First-principles data

| Crystal | Symmetry | Theory | Result |
|---|---|---|---|
| GeSe | Cmc2_1, #36 | r²SCAN+rVV10 | unit-cell volume (Z = 4) 182.6 Å³ |
| Ar2Hg | P-3m1, #164 | r²SCAN+D4 | unit-cell volume (3 atoms) 105.8 Å³ |
| Zr3TaC2N2 | R-3m, #166 | DFT-PBEsol | unit-cell volume (hexagonal axes) 282.7 Å³; number of atoms in the cell 24; volume per atom 11.78 Å³ |
| LaNbO3(TeO3) | P-1, #2 | DFT-r2SCAN | unit-cell volume 523.8 Å³; number of formula units Z 4 |
| CdPt5As | P4/mmm, #123 | DFT-r2SCAN | unit-cell volume (Z = 1) 114.5 Å³ |
| rock salt HfN | Fm-3m, #225 | rev-vdW-DF2 | unit-cell volume 91.37 Å³; number of atoms in the cell 8; volume per atom 11.42 Å³ |
| DyNiSb | F-43m | optB86b-vdW | unit-cell volume 250.4 Å³; number of formula units Z 4 |
| Sr2SbVO6 | Fm-3m, #225 | PET-OMat-S (machine-learned potential) | unit-cell volume 521.4 Å³; number of formula units Z 4 |
| In2Al3GaAs6 | C2, #5 | DFT-PBEsol | unit-cell volume 587.2 Å³; number of atoms in the cell 24; volume per atom 24.46 Å³ |
| Ba2HfBiO6 | P-1 | DFT-r2SCAN | unit-cell volume 155.7 Å³; number of formula units Z 1 |
| Co2IrH5 | P1, #1 | DFT-r2SCAN | unit-cell volume (8 atoms) 62.56 Å³; volume per atom 7.820 Å³ |
| Li2MoF6 | P312, #149 | MACE-MPA-0 (machine-learned potential) | unit-cell volume (Z = 1) 110.9 Å³ |
| YbCo2Al9 | P6/mmm, #191 | DFT-r2SCAN | unit-cell volume 202.1 Å³; number of formula units Z 1 |
| AcAt3 | P6_3/m, #176 | DFT-r2SCAN | unit-cell volume (8 atoms) 375.2 Å³ |
| Ti3Mo2Pt | P4/mmm, #123 | EAM (force field) | unit-cell volume (6 atoms) 98.49 Å³; volume per atom 16.42 Å³ |
| La6O8(O2) | P-31m, #162 | DFT-r2SCAN | unit-cell volume 261.3 Å³; number of formula units Z 1; volume per atom 16.33 Å³ |